Simulation summary

With r2SCAN with HSE06's shift, we obtain for amorphous tin aluminum oxide (Al/(Sn+Al) = 0.21) (remark: a learned potential made the glass) a calculated Tauc optical gap of 2.493 eV and a real part of the refractive index at 633 nm of 1.995.
Calculations on amorphous Zr-Al-Hf-O-N (cation ratio Zr:Al:Hf = 42:30:28, N/(N+O) = 0.1) with r2SCAN with HSE06's shift (remark: a learned potential made the glass) yield a calculated Tauc optical gap of 4.236 eV and a real part of the refractive index at 633 nm of 2.128.
With r2SCAN with HSE06's shift, we obtain for amorphous Ge–Sb–Te–Se (42 at.% Ge, 7 at.% Sb, 30 at.% Te and 21 at.% Se) (remark: a learned potential made the glass; this method failed a lab check: Tauc gap, between like materials) a calculated Tauc optical gap of 0.569 eV.
Calculations on amorphous Si-B-Al-Y-O-N (cation ratio Si:B:Al:Y = 43:31:20:6, N/(N+O) = 0.45) with r2SCAN with HSE06's shift (remark: a learned potential made the glass) yield a calculated Tauc optical gap of 5.047 eV and a real part of the refractive index at 633 nm of 1.769.
With r2SCAN with HSE06's shift, we obtain for amorphous SiMgPO$_x$ (Si:Mg:P = 58:21:21) (remark: a learned potential made the glass) a calculated Tauc optical gap of 6.952 eV and a real part of the refractive index at 633 nm of 1.510.
Calculations on amorphous As–Se (8 at.% As and 92 at.% Se) with r2SCAN with HSE06's shift (remark: a learned potential made the glass; this method failed a lab check: Tauc gap, between like materials) yield a calculated Tauc optical gap of 1.482 eV.
Calculations on amorphous silicon aluminum oxide (Al/(Si+Al) = 0.23) with r2SCAN with HSE06's shift (remark: a learned potential made the glass) yield a calculated Tauc optical gap of 6.763 eV and a real part of the refractive index at 633 nm of 1.508.
With r2SCAN with HSE06's shift, we obtain for amorphous AlHfYO$_x$ (Al:Hf:Y = 51:26:23) (remark: a learned potential made the glass) a calculated Tauc optical gap of 5.752 eV and a real part of the refractive index at 633 nm of 1.872.
With r2SCAN with HSE06's shift, we obtain for amorphous Ge19S75Se6 (remark: a learned potential made the glass; this method failed a lab check: Tauc gap, between like materials) a calculated Tauc optical gap of 2.366 eV.
Calculations on amorphous HfSrO$_x$ (Hf:Sr = 55:45) with r2SCAN with HSE06's shift (remark: a learned potential made the glass) yield a calculated Tauc optical gap of 5.368 eV and a real part of the refractive index at 633 nm of 1.920.
With r2SCAN with HSE06's shift, we obtain for amorphous HfSiLaO$_x$ (Hf:Si:La = 70:25:5) (remark: a learned potential made the glass) a calculated Tauc optical gap of 5.72 eV and a real part of the refractive index at 633 nm of 1.929.
With r2SCAN with HSE06's shift, we obtain for amorphous Si-Sr-B-O-N (cation ratio Si:Sr:B = 68:24:8, N/(N+O) = 0.59) (remark: a learned potential made the glass) a calculated Tauc optical gap of 4.589 eV and a real part of the refractive index at 633 nm of 1.813.